Ag3BiSe4 (space group I-42m) by r²SCAN → superconducting gap Δ 0.090 meV, λL 120 nm, SC coherence length (ξ) 490 nm, electronic heat capacity coefficient renormalised by electron-phonon coupling 13 mJ/(K² mol of formula units), density of states at the Fermi level for both spins 0.45 per eV per atom, free-carrier plasma frequency 2.1 eV
Hf3Te2 (space group I4/mmm, no. 139) by PBEsol + spin-orbit coupling → superconducting gap Δ 0.016 meV, λL 78 nm, SC coherence length (ξ) 4100 nm, electronic heat capacity coefficient renormalised by electron-phonon coupling 6.8 mJ/(K² mol of formula units), density of states at the Fermi level for both spins 0.42 per eV per atom, free-carrier plasma frequency 3.0 eV
TaRu7 (space group P-6m2, no. 187) by r²SCAN → superconducting gap Δ 1.1 meV, superconducting gap spread 34 %, λL 44 nm, SC coherence length (ξ) 46 nm, electronic heat capacity coefficient renormalised by electron-phonon coupling 35 mJ/(K² mol of formula units), density of states at the Fermi level for both spins 1.06 per eV per atom
Zr10Ga6N (space group P-31m, no. 162) by r²SCAN → superconducting gap Δ 1.1 meV, superconducting gap spread 41 %, λL 110 nm, SC coherence length (ξ) 23 nm, electronic heat capacity coefficient renormalised by electron-phonon coupling 68 mJ/(K² mol of formula units), density of states at the Fermi level for both spins 0.90 per eV per atom
YIrSi3 (space group I4mm, no. 107) by PBEsol + spin-orbit coupling → superconducting gap Δ 0.032 meV, λL 60 nm, SC coherence length (ξ) 2900 nm, electronic heat capacity coefficient renormalised by electron-phonon coupling 4.1 mJ/(K² mol of formula units), density of states at the Fermi level for both spins 0.26 per eV per atom, free-carrier plasma frequency 3.9 eV
NiBi2 (space group C2/m, no. 12) by r²SCAN → superconducting gap Δ 0.11 meV, λL 59 nm, SC coherence length (ξ) 720 nm, electronic heat capacity coefficient renormalised by electron-phonon coupling 5.0 mJ/(K² mol of formula units), density of states at the Fermi level for both spins 0.46 per eV per atom, free-carrier plasma frequency 4.2 eV
Nb5Al2C3 (space group R-3m, no. 166) by r²SCAN → superconducting gap Δ 0.027 meV, λL 69 nm, SC coherence length (ξ) 2500 nm, electronic heat capacity coefficient renormalised by electron-phonon coupling 9.4 mJ/(K² mol of formula units), density of states at the Fermi level for both spins 0.29 per eV per atom, free-carrier plasma frequency 3.3 eV
La7Ni16 (space group I-42m, no. 121) by r²SCAN → superconducting gap Δ 0.040 meV, λL 130 nm, SC coherence length (ξ) 650 nm, electronic heat capacity coefficient renormalised by electron-phonon coupling 50 mJ/(K² mol of formula units), density of states at the Fermi level for both spins 0.64 per eV per atom, free-carrier plasma frequency 1.8 eV
YNi2Ge2 (space group I4/mmm, no. 139) by r²SCAN → superconducting gap Δ 0.071 meV, λL 48 nm, SC coherence length (ξ) 1100 nm, electronic heat capacity coefficient renormalised by electron-phonon coupling 9.5 mJ/(K² mol of formula units), density of states at the Fermi level for both spins 0.56 per eV per atom, free-carrier plasma frequency 4.9 eV
ZrCu4Ag (space group F-43m, no. 216) by r²SCAN → superconducting gap Δ 0.16 meV, superconducting gap spread 39 %, λL 57 nm, SC coherence length (ξ) 340 nm, electronic heat capacity coefficient renormalised by electron-phonon coupling 13 mJ/(K² mol of formula units), density of states at the Fermi level for both spins 0.63 per eV per atom
Ta4Nb4Ru (space group I4/mmm, no. 139) by r²SCAN → superconducting gap Δ 0.87 meV, superconducting gap spread 40 %, λL 47 nm, SC coherence length (ξ) 62 nm, electronic heat capacity coefficient renormalised by electron-phonon coupling 38 mJ/(K² mol of formula units), density of states at the Fermi level for both spins 1.00 per eV per atom
Hf2PSe2 (space group R-3m) by PBEsol + spin-orbit coupling → superconducting gap Δ 0.030 meV, λL 59 nm, SC coherence length (ξ) 3400 nm, electronic heat capacity coefficient renormalised by electron-phonon coupling 4.3 mJ/(K² mol of formula units), density of states at the Fermi level for both spins 0.26 per eV per atom, free-carrier plasma frequency 3.9 eV
LaRh2Ga2 (space group P4/nmm, no. 129) by r²SCAN → superconducting gap Δ 0.56 meV, superconducting gap spread 38 %, λL 71 nm, SC coherence length (ξ) 93 nm, electronic heat capacity coefficient renormalised by electron-phonon coupling 10 mJ/(K² mol of formula units), density of states at the Fermi level for both spins 0.46 per eV per atom
Ba3GaGe3 (space group Imm2) by r²SCAN → superconducting gap Δ 0.32 meV, superconducting gap spread 79 %, λL 100 nm, SC coherence length (ξ) 170 nm, electronic heat capacity coefficient renormalised by electron-phonon coupling 10 mJ/(K² mol of formula units), density of states at the Fermi level for both spins 0.37 per eV per atom
WRu3 (space group P-6m2, no. 187) by PBEsol + spin-orbit coupling → superconducting gap Δ 1.0 meV, superconducting gap spread 27 %, λL 38 nm, SC coherence length (ξ) 56 nm, electronic heat capacity coefficient renormalised by electron-phonon coupling 18 mJ/(K² mol of formula units), density of states at the Fermi level for both spins 1.06 per eV per atom
YAu2Si2 (space group I4/mmm, no. 139) by r²SCAN → superconducting gap Δ 0.025 meV, λL 46 nm, SC coherence length (ξ) 5100 nm, electronic heat capacity coefficient renormalised by electron-phonon coupling 4.0 mJ/(K² mol of formula units), density of states at the Fermi level for both spins 0.25 per eV per atom, free-carrier plasma frequency 5.0 eV